Computed values

At the r²SCAN level, ZrHg2In (space group P4/mmm, #123) shows a Zr 4d PDOS at EF (states/eV/Zr atom) of 0.98, a Hg 5d PDOS at EF (states/eV/Hg atom) of 0.021, an In 5s PDOS at EF (states/eV/In atom) of 0.008 and an In 5p PDOS at EF (states/eV/In atom) of 0.16.
At the r²SCAN level, Zr3ON (space group R-3) shows a Zr 4d PDOS at EF (states/eV/Zr atom) of 0.66, an O 2p PDOS at EF (states/eV/O atom) of 0.11 and a N 2p PDOS at EF (states/eV/N atom) of 0.14.
At the r²SCAN level, Ti2Pd2Pt (space group Cmcm) shows a Ti 3d PDOS at EF (states/eV/Ti atom) of 0.89, a Pd 4d PDOS at EF (states/eV/Pd atom) of 0.15 and a Pt 5d PDOS at EF (states/eV/Pt atom) of 0.26.
According to r²SCAN, La2AuGe3 (space group Fmmm, #69) has a La 5d PDOS at EF (states/eV/La atom) of 0.60, a La 4f PDOS at EF (states/eV/La atom) of 0.072, an Au 5d PDOS at EF (states/eV/Au atom) of 0.074, a Ge 4s PDOS at EF (states/eV/Ge atom) of 0.035 and a Ge 4p PDOS at EF (states/eV/Ge atom) of 0.11.
According to r2SCAN+rVV10, AgMnSnTe3 (space group P21/m) has an Ag 4d PDOS at EF (states/eV/Ag atom) of 0.041, a Mn 3d PDOS at EF (states/eV/Mn atom) of 0.15, a Sn 5s PDOS at EF (states/eV/Sn atom) of 0.11, a Sn 5p PDOS at EF (states/eV/Sn atom) of 0.075, a Te 5s PDOS at EF (states/eV/Te atom) of 0.008 and a Te 5p PDOS at EF (states/eV/Te atom) of 0.34.
At the r²SCAN level, LaPdZn2 (space group Cmcm, #63) shows a La 5d PDOS at EF (states/eV/La atom) of 0.81, a La 4f PDOS at EF (states/eV/La atom) of 0.11, a Pd 4d PDOS at EF (states/eV/Pd atom) of 0.12 and a Zn 3d PDOS at EF (states/eV/Zn atom) of 0.008.
According to r²SCAN, PrAl2Si2 (space group P-3m1, #164) has a Pr 5d PDOS at EF (states/eV/Pr atom) of 0.82, an Al 3p PDOS at EF (states/eV/Al atom) of 0.13 and a Si 3p PDOS at EF (states/eV/Si atom) of 0.12.
At the r²SCAN level, FeRhPtZn (space group F-43m) shows a Fe 3d PDOS at EF (states/eV/Fe atom) of 1.33, a Rh 4d PDOS at EF (states/eV/Rh atom) of 0.99, a Pt 5d PDOS at EF (states/eV/Pt atom) of 0.57 and a Zn 3d PDOS at EF (states/eV/Zn atom) of 0.007.
According to r²SCAN, MgIrIn (space group Fddd, #70) has an Ir 5d PDOS at EF (states/eV/Ir atom) of 0.49, an In 5s PDOS at EF (states/eV/In atom) of 0.038 and an In 5p PDOS at EF (states/eV/In atom) of 0.35.
At the r²SCAN level, Sc4ZrCo (space group C2/m) shows a Sc 3d PDOS at EF (states/eV/Sc atom) of 0.74, a Zr 4d PDOS at EF (states/eV/Zr atom) of 1.24 and a Co 3d PDOS at EF (states/eV/Co atom) of 0.22.
At the r²SCAN level, Na3CeNp2N6 (space group C2/m) shows a Ce 5d PDOS at EF (states/eV/Ce atom) of 0.012, a Ce 4f PDOS at EF (states/eV/Ce atom) of 0.046, a Np 6d PDOS at EF (states/eV/Np atom) of 0.030, a Np 5f PDOS at EF (states/eV/Np atom) of 0.39 and a N 2p PDOS at EF (states/eV/N atom) of 0.018.
At the r²SCAN level, CaNiSi (space group P21/c) shows a Ca 3d PDOS at EF (states/eV/Ca atom) of 0.19, a Ni 3d PDOS at EF (states/eV/Ni atom) of 0.26 and a Si 3p PDOS at EF (states/eV/Si atom) of 0.29.